- CrMo2V in F-43m: r²SCAN wavelength of the dip in reflectivity 520 nm, reflectivity at the bottom of the spectral dip 58 %